| compound | symmetry | theory | remark | net magnetic moment [μB/formula unit] |
|---|---|---|---|---|
| MoRu | Pm-3m, No. 221 | r²SCAN | another spin order may be lower | 1.27 |
| K2LiCoBr6 | P-3m1, No. 164 | r²SCAN+rVV10 | - | 0.00 |
| LiMgGa | Pnma, No. 62 | r²SCAN | - | 0.00 |
| MgCu2Cl6 | C2/m, No. 12 | r²SCAN+rVV10 | another spin order may be lower | 2.00 |
| KVOF3 | C2/m | r²SCAN | - | 0.00 |
| UPtGe | R3m | r²SCAN | the magnetic order is undecided | 2.01 |
| Ca2CrN3 | P-1, No. 2 | GGA-PBE | - | 0.00 |
| Ba7Bi2O12 | R32, No. 155 | r²SCAN+rVV10 | - | 0.00 |
| NbGaSi | Cmcm, No. 63 | r²SCAN | - | 0.00 |
| SrThBi2 | R-3m, No. 166 | r²SCAN+rVV10 | - | 0.00 |
| RhCo2 | P-3m1, No. 164 | PW91 | - | 4.03 |
| W3CrP8 | Cm, No. 8 | GGA-PBE | - | 0.00 |
| TiGaGe | P4/nmm, No. 129 | r²SCAN | the magnetic order is undecided | 0.26 |
| TlLaTe2 | R-3m, No. 166 | r²SCAN+rVV10 | - | 0.00 |
| MgFeCrO4 | P4122, No. 91 | r²SCAN+U | - | 2.00 |
| HfNiGe | Pnma, No. 62 | r²SCAN+rVV10 | - | 0.00 |
| Ni3Pt3Al2 | Fmmm, No. 69 | HSE | doubtful: the cell isn't fully relaxed; another spin order may be lower | 2.11 |
| TlPrHg2Te4 | P3m1, No. 156 | r²SCAN+rVV10 | 4f moments left out | 0.00 |
| Mn2Pd3Ni | C2/m, No. 12 | AM05 | another spin order may be lower | 9.12 |
| BaSn6 | Cmcm | r²SCAN | - | 0.00 |
| VSnS2Se2 | P-3m1, No. 164 | optB86b-vdW+SOC | another spin order may be lower | 1.03 |
| CaInI3 | Cmcm, No. 63 | r²SCAN+rVV10 | - | 0.00 |
| MnNi6Ga | P-6m2, No. 187 | GGA-PBEsol | another spin order may be lower | 5.03 |
| CaLa3Mn4O12 | Pm, No. 6 | r²SCAN+U | - | 15.0 |
| BaZnTi2N4 | P213, No. 198 | r²SCAN+rVV10 | - | 0.00 |
| Sr3MgTa2O9 | P-3c1 | r²SCAN | - | 0.00 |
| Re2Ir2B5 | P63/mmc | r²SCAN | - | 0.00 |
| CoIn2Cu2 | Fmmm, No. 69 | HSE | another spin order may be lower | 1.95 |
| Sr2CaRhO6 | Fm-3m | r²SCAN | - | 0.00 |
| CaO2 (calcium peroxide) | Pnma, No. 62 | r²SCAN | - | 0.00 |
| TaVSi6C8 | Pm, No. 6 | optB88-vdW | another spin order may be lower | 0.93 |
| HfPd2Zn | I4/mmm | r²SCAN | - | 0.00 |